Computed values

| Formula | Symmetry | System | Functional | Remark | Result |
|---|---|---|---|---|---|
| Cs2Ce2TeS3 | P3m1, No. 156 | - | r²SCAN+rVV10 | - | formation energy relative to the convex hull 20 meV per atom; cohesive energy (E_coh) 4.75 eV atom⁻¹; density 4.74 g/cc; ΔH_f (incl. SOC) -1.962 eV atom⁻¹ |
| Pt10Se15STe4 | P1, No. 1 | - | r²SCAN+D3(BJ) | - | a-axis lattice constant 7.570 angstrom; b 8.422 angstrom; unit-cell parameter c 11.11 angstrom |
| (NH4)2PtCl6 | Fm-3m, No. 225 | (331) surface plane | r²SCAN+rVV10 | perhaps lowered by a distortion | surface formation energy 0.22 J/m2 |
| C3H12N12O2 | P-1, No. 2 | - | r²SCAN+rVV10 | - | effective mass of holes at 8° to the b-axis 37 m0 |